compound & space group & system & theory & result \\
\hline
CdI2-type vanadium(IV) telluride & - & NSP calculation & rev-vdW-DF2 & electronic density of states near the Fermi level (within about 0.4 eV) 0.826 states/eV per atom; energy difference E − E$_{FM}$ (reference initialized as FM) 15.84 meV per V atom \\
Ag$_3$Al$_3$Cu$_2$ & #156 & neutral antisite Al on the Cu sublattice (Al$_{Cu}$) (next to 3 Al and 9 Cu), 32 atoms/cell & rMS-RPBEl & electronic density of states near the Fermi level (within about 0.4 eV) 0.316 states/eV per atom \\
Ag$_3$F$_2$S & #12 & substitutional Se impurity at the S site (Se$_{S}$), substitution level 1/5 & r²SCAN-L & electronic density of states near the Fermi level (within about 0.4 eV) 0.257 states/eV per atom \\
Ag$_4$Al$_3$ & #71 & - & r2SCAN & electronic density of states near the Fermi level (within about 0.4 eV) 0.240 states/eV per atom \\